{"formula": "W2NCl8", "sg": "P-1", "xc": "r2SCAN+U+rVV10", "C11 [GPa]": 26.3, "C12 [GPa]": 1.2, "C13 [GPa]": 7.8, "C22 [GPa]": 26.4, "C23 [GPa]": 9.9, "C33 [GPa]": 64.8}
{"formula": "In4GaAs2Sb3", "sg": "Imm2", "xc": "DFT-LDA", "remark": "doubtful: it includes the strain energy of another functional's geometry", "heat of formation [eV atom⁻¹]": -0.12}
{"formula": "NaCeTeS", "sg": "R3m", "xc": "r2SCAN+rVV10", "EFG V_zz (Na) [×10²¹ V/m²]": 0.035, "Na-site field-gradient asymmetry parameter": 0.00, "unsigned quadrupole coupling constant (QCC) of Na [MHz]": 0.089, "max. NQR freq. (Na) [MHz]": 0.044, "EFG V_zz (Te) [×10²¹ V/m²]": 2.96, "Te-site field-gradient asymmetry parameter": 0.01}
{"formula": "Y4RhBi", "sg": "P2_1/m", "xc": "r2SCAN meta-GGA", "incompressibility K [GPa]": 51.6}